## trigonal Hf3SnS5Se3 in P3m1, trigonal
GW (G0W0 from r2SCAN) results
theoretical direct band gap: 1.937 eV

## monoclinic C26H16O2 in P21/c, monoclinic
SCAN0 results
theoretical direct band gap: 3.375 eV

## baddeleyite-type TiO2 in P21/c, monoclinic, ε_[010] = +1%, uniaxial
GGA-PBEsol results
theoretical direct band gap: 2.251 eV
lab value: unstrained TiO2 (anatase, I41/amd): smallest direct gap = 3.5 eV

## trigonal ordered CdS0.875Se0.125 in P3m1, trigonal
HSE06 results
theoretical direct band gap: 1.748 eV

## ZrSiO4 in I-4m2
HSE06 results
theoretical direct band gap: 4.944 eV

## ZnSnO3, 2D slab, 2L, θ = 180°, O aligned over a deeper O atom
HSE12s results
theoretical direct band gap: 0.446 eV

## trigonal PbHg4S5 in P3m1, trigonal
HSE06 results
theoretical direct band gap: 0.534 eV

## β-WSi2
M06-2X results
theoretical direct band gap: 3.320 eV
median energy of optical transitions: 6.561 eV

## C4H4Cl2 in P-1, at 3 GPa
rVV10 results
theoretical direct band gap: 2.101 eV

## tetragonal CSe2 in P42/mnm, tetragonal, at 4.5 gigapascals
r2SCAN+D3(BJ) results
remark: doubtful
theoretical direct band gap: 1.685 eV

## BaCuBi in P-6m2, (11-20) surface, 4.6 Å film
HISS results
theoretical direct band gap: 1.026 eV

## In2O3 in Cmc21, +3% biaxial strain in the (001) plane
GW (G0W0 from HSE06) results
theoretical direct band gap: 3.265 eV
lab value: unstrained In2O3 (cubic, Ia-3): band gap = 2.8 eV (direct)

## orthorhombic CO2 in Pbcn, orthorhombic, at 3 gigapascals
r2SCAN+rVV10 results
theoretical direct band gap: 7.304 eV

## NaCa2BiO in P4/mmm
HSE06 results
theoretical direct band gap: 1.325 eV

## trigonal Rb3Cs3Cd6AsP5 in P31m, trigonal
r²SCAN results
theoretical direct band gap: 0.557 eV

## orthorhombic InGa2AlAs4 in Pmm2, orthorhombic
HSE06 results
theoretical direct band gap: 1.258 eV